First-principles data

Ba2SeH2 (I4/mmm, tetragonal) (+0.5% biaxial strain parallel to (100)) was studied in r²SCAN+D3(BJ), where its average volume per atom equals 24 Å³/atom.
Within r²SCAN with HSE06 band edges, Li substituting for Zn (Li_Zn) in barium zinc pyrophosphate (BaZnP2O7) (P-1, triclinic) (remark: further charges may be stable) is found to have a free-to-bound emission linewidth at 300 K (electron capture in charge state 0) of 0.81 eV.
RbLiU2S5 (I4/mcm, tetragonal) was studied in r²SCAN shifted to the HSE06 gap, where its static refractive index n(0) equals 2.57, its electronic contribution to the dielectric constant equals 6.62, its refractive index at a wavelength of 589 nm equals 2.75, its optical anisotropy Δn in the long-wavelength limit equals 0.421, its refractive-index anisotropy at 589 nm equals 0.436 and its threshold energy for direct absorption of 1 per micrometer equals 1.98 eV.
Within r²SCAN, Sc4NiRu2 (R-3m) is found to have an average volume per atom of 18 Å³/atom.